When Na6FeBr2Cl6 in Fm-3m is calculated with r2SCAN+U+rVV10, the maximum sphere-projected spin moment is 3.65 μ_B.